Calculated properties

## BaCaSnF₈ (Cm, monoclinic)
PET-MAD-S 1.6 (machine-learned potential) results
unit cell volume: 351.9 Å³
number of atoms in the cell: 22